First-principles data

At the r2SCAN level, NbCoPt6 (space group C2/m) shows a site moments (Co) of 2.26 μB. At the r2SCAN level, Mn3Pt4Au (space group Pmmm, #47) shows a site moments (Au) of 0.08 μB. At the r2SCAN+U level, PuNb2O8 (space group C2/m) shows a site moments (Pu) of 1.66 μB. According to r2SCAN, UHSe (space group P-6m2, #187) has a site moments (U) of 2.26 μB and a site moments (Se) of -0.04 μB. At the r2SCAN+rVV10 level, Rb2CeScSe4 (space group P2/m, #10) shows a site moments (Ce) of 1.00 μB. According to r2SCAN+U, MgCoSn2V3(PO4)6 (space group P1, #1) has a site moments (Co) of -2.62 μB. At the r2SCAN+U level, TlBaVF6 (space group P3m1, #156) shows a site moments (V) of 1.53 μB. At the r2SCAN level, Y3InN (space group P63/mmc) shows a site moments (Y) of 0.10 μB and a site moments (In) of -0.06 μB.